Calculated properties

Task: estimate the r²SCAN result for a neutral Si vacancy (V(Si)) (site 11 of 11) in monoclinic GeSi11 in Cm, monoclinic (supercell size: 36 atoms).
Answer: average outward movement of the atoms coordinating the defect site -0.112 angstrom and largest displacement of a host atom 0.144 angstrom

Q: What does r²SCAN give for NiAs-type SnCu in P63/mmc, hexagonal (+2% [0001] uniaxial strain)?
A: The density of states within about 0.2 eV of the Fermi energy is 0.323 states/eV per atom, the mean Fermi speed is 11.82 10⁵ m/s, the ħω_p (directional average) is 8.229 eV, the ħω_p,ab is 8.540 eV, the c-axis Drude plasma frequency is 7.569 eV and the direction-averaged resistivity scaling figure of merit (ρ0λ) is 9.177 10⁻¹⁶ Ω m².

Q: What does PET-OMAD, harmonic (on a structure that the potential relaxed and DFT didn't) give for orthorhombic Ru2Ge in Cmcm, orthorhombic (element: Ge)?
A: The MLIP-predicted lowest ω_opt(Γ) (< 0 if imaginary) is 64 1/cm, the highest Γ-point phonon frequency without LO-TO splitting (machine-learning potential) is 260 1/cm, the MLIP-predicted frequency of the softest cell-doubling mode (negative for an unstable mode) is 37 1/cm, the imaginary soft-mode frequency from an ML potential (most negative value, 0 if none) is 0 1/cm, the upper limit of the phonon spectrum predicted by an ML potential is 260 1/cm and the ⟨ωph⟩ (ML potential) is 162 1/cm.

Q: What does HSE give for tetragonal zinc indium sulfide in I-4, tetragonal?
A: The calculated energy gap is 2.7 eV.
In the lab, ZnIn2S4 (phase not stated) shows a band gap of 2.6 eV (single crystal, photoelectric measurements).

Q: What does r²SCAN give for Rh4ZnB3 in Pmmm?
A: The formation enthalpy is -0.4 eV atom⁻¹.

Task: estimate the r²SCAN result for LiSrPo3 in Cmcm.
Answer: net spin moment 0.0 μB per atom

Q: What does r²SCAN give for CeRh3B2 in P6/mmm?
A: The mass density is 9.78 g/cm^3, the ΔE vs. competing phases is -17 meV/atom, the cohesion energy is 6.21 eV atom⁻¹ and the Fermi-level density of states is 0.50 per eV per atom.

Task: estimate the SevenNet-0 (machine-learned potential) result for L11 PtCu in R-3m (+4.5% uniaxial strain along [0001], other dimensions held) (remark: without LO-TO splitting).
Answer: ω_max(Γ) 186 1/cm

Q: What does r2SCAN+rVV10 give for rhombohedral InGe2Se2Br3 in R3m, rhombohedral?
A: The net spin moment is 0.0 μB per atom.

Q: What does r²SCAN give for tetragonal YBiO2Cl2 in P4mm, tetragonal?
A: The formation enthalpy is -2.4 eV atom⁻¹.

Q: What does GGA-PBEsol give for InAuAgSn in P3m1?
A: The mass density is 10.11 g/cm^3, the mean nearest-neighbor separation is 2.803 angstrom, the unit-cell parameter a is 4.268 angstrom, the c-axis length is 5.603 angstrom and the mean Ag-site bond distance (CN = 8) is 2.842 angstrom.

Task: estimate the GGA-PBE result for the (010) surface of NiAl3 in C2/m (6.9 Å film).
Answer: calculated energy gap 0.0 eV
In the lab, bulk NiAl3 (Pnma) shows a band gap of 0 eV (metallic, no gap).

Q: What does PBEsol with the coupling to phonons give for tetragonal SrGeN in P4/nmm, tetragonal?
A: The electronic heat capacity coefficient γel is 2.32 mJ/(mol K²).

Q: What does LDA give for orthorhombic TiIrO4 (010) in Cmmm, orthorhombic (d_slab = 13.0 Å) (remark: doubtful: it includes the strain energy of another functional's geometry)?
A: The specific surface energy is 1.3 J m-2.

Task: estimate the GGA-PBEsol result for tetragonal Rh2Al3P in P-4m2, tetragonal.
Answer: mass density 5.57 g/cm^3 and Fermi-level density of states 0.48 per eV per atom

Task: estimate the r²SCAN result for YPTe in Pnma (remark: without LO-TO splitting).
Answer: ω_max(Γ) 398 1/cm